According to HSE06, Li2PbS4Si (space group #121) has a calculated minimum direct energy gap of 3.10 eV, a calculated Eg (with SOC) of 2.14 eV and a calculated spin-orbit-corrected direct band-gap energy of 2.21 eV. In experiments on it, the band gap is 2.51 eV (tetragonal).
At the HSE06 level, O6PtSr4 (space group #167) shows a calculated minimum direct energy gap of 3.95 eV and a calculated Eg (with SOC) of 3.92 eV.